Within r2SCAN meta-GGA, the Ta-V-Mo compound TaV2Mo3 in P4/mmm, No. 123 is found to have a cell volume of 90.66 Å³, a number of formula units Z of 1 and a volume per atom of 15.11 Å³. Within DFT (PBEsol), In2AlN2Sb in Imm2 is found to have a conventional cell volume (12 atoms) of 225.8 Å³. Within DFT (PBEsol), SmOCl in P4/nmm, No. 129 is found to have a conventional cell volume (6 atoms) of 103.0 Å³. rhombohedral Sb2Se3 was studied in r2SCAN+rVV10, where its cell volume (hexagonal axes) equals 407.6 Å³ and its number of atoms in the cell equals 15. Within DFT (PBEsol), Ba2YGaS5 (barium yttrium gallium sulfide) in Cmc2_1, No. 36 is found to have a unit cell volume of 914.9 Å³ and a number of formula units Z of 4. Within DFT (PBEsol), NaLi2F3 (sodium lithium fluoride) in P2_1/m, No. 11 is found to have a volume of the conventional unit cell of 115.8 Å³ and a number of atoms in the cell of 12. CsKWO2F4 in Cm was studied in rev-vdW-DF2, where its volume of the conventional unit cell equals 317.4 Å³ and its number of formula units Z equals 2. Within r2SCAN+rVV10, Sr3Sc2O5Te in P4/mmm, No. 123 is found to have a unit cell volume of 188.2 Å³ and a number of atoms in the cell of 11. CsPu2F8 (cesium plutonium fluoride) in C2/m, No. 12 was studied in r2SCAN+U, where its conventional cell volume equals 361.9 Å³ and its number of atoms in the cell equals 22. Li2CuCl4 (lithium copper chloride) in Imma, No. 74 was studied in r2SCAN+rVV10, where its unit cell volume equals 528.6 Å³ and its number of formula units Z equals 4. the W-Mo-Co-Al compound WMoCo2Al4 in Pmm2, No. 25 was studied in PET-OMat-S (machine-learned potential) (remark: not the ground state), where its volume of the unit cell equals 111.0 Å³, its number of formula units Z equals 1 and its volume per atom equals 13.88 Å³. Tm4SiC2 in Cmcm, No. 63 was studied in r2SCAN meta-GGA, where its volume of the unit cell equals 535.4 Å³ and its number of formula units Z equals 4. Ag2NiTeO5 in P-1, No. 2 was studied in r2SCAN+U, where its volume of the unit cell (Z = 2) equals 244.6 Å³. Within DFT-LDA, InAl3N2As2 in P3m1, No. 156 is found to have a volume of the unit cell of 136.0 Å³, a number of atoms in the cell of 8 and a volume per atom of 17.00 Å³. Within PET-OMAD-S (machine-learned potential), the Na-Hg compound NaHg2 in P6/mmm, No. 191 is found to have a cell volume V (Z = 1) of 69.76 Å³. Within HSE06 hybrid DFT, the Ti-Nb-Ni compound Ti2NbNi in P4/mmm, No. 123 is found to have a unit-cell volume of 61.51 Å³ and a number of atoms in the cell of 4.